| compound | symmetry | functional | result |
|---|---|---|---|
| Ca2LaIrO6 | R-3 | MACE-MPA-0 (machine-learned potential) | unit cell volume (hexagonal axes, Z = 3) 431.0 Å³ |
| TbInSb2 | P21/m | r2SCAN+rVV10 | unit cell volume (8 atoms) 215.5 Å³ |
| ZrFe4Si3 | P4/mmm | DFT-PBEsol | cell volume 91.48 Å³; number of atoms in the cell 8 |
| HgAg2SiTe4 | I-42m | HSE06+D3 | unit cell volume (16 atoms) 478.4 Å³ |